Task: estimate the PBE result for defect chalcopyrite CdGa2Te4 [I-4].
Answer: unit cell volume 471.5 Å³ and number of atoms in the cell 14

Task: estimate the CHGNet 0.3.0 (machine-learned potential) result for hexagonal LaPd2Ga3 [P6/mmm].
Answer: unit cell volume 113.4 Å³ and number of atoms in the cell 6

Q: What does r2SCAN give for tetragonal Zr2Ga [I4/mcm]?
A: The unit cell volume (12 atoms) is 244.1 Å³.

Q: What does PBEsol give for zinc-blende InP [F-43m]?
A: The unit cell volume is 202.6 Å³, the number of atoms in the cell is 8 and the volume per atom is 25.33 Å³.

Q: What does r2SCAN give for rhombohedral Ta2CoNi3 [R-3m]?
A: The unit cell volume (hexagonal axes, 18 atoms) is 225.6 Å³.

Q: What does PBE give for LaSbS2Br2 [P21/c]?
A: The unit cell volume is 1470 Å³, the number of atoms in the cell is 48 and the volume per atom is 30.62 Å³.

Q: What does MACE-MPA-0 (machine-learned potential) give for KPb [P4/mmm]?
A: The unit cell volume (2 atoms) is 73.81 Å³.

Q: What does r2SCAN give for orthorhombic Ba6Si [Pbcm]?
A: The unit cell volume (Z = 4) is 1574 Å³ and the volume per atom is 56.20 Å³.

Q: What does CHGNet 0.3.0 (machine-learned potential) give for hexagonal AuCd [P-6m2] (remark: doubtful: it relaxed to a cell whose proportions differ from the given one's by over 8%)?
A: The unit cell volume (Z = 1) is 40.60 Å³.

Task: estimate the PET-OMat-S (machine-learned potential) result for TaTi2RuSi4 [Pmmm].
Answer: unit cell volume (8 atoms) 117.4 Å³

Q: What does PET-MAD-S 1.6 (machine-learned potential) give for orthorhombic WMo2Si6 [C222]?
A: The unit cell volume is 238.7 Å³, the number of atoms in the cell is 18 and the volume per atom is 13.26 Å³.

Task: estimate the TM result for tetragonal IrPt4Al5 [P4/m].
Answer: unit cell volume 140.9 Å³ and number of atoms in the cell 10

Task: estimate the r2SCAN result for Zn12ScHfTi4O7N11 [Pc].
Answer: unit cell volume 882.0 Å³ and number of formula units Z 2

Task: estimate the r2SCAN result for orthorhombic Ca3Ni2O7 [Cmc21].
Answer: unit cell volume 518.9 Å³, number of formula units Z 4 and volume per atom 10.81 Å³

Task: estimate the SCAN0 result for hexagonal ordered Si0.5Sn0.5 [P-6m2] (remark: doubtful: the cell may not be fully relaxed).
Answer: unit cell volume 106.3 Å³ and number of atoms in the cell 4

Task: estimate the PBEsol result for hexagonal LiTlGe [P63mc].
Answer: unit cell volume (Z = 2) 129.5 Å³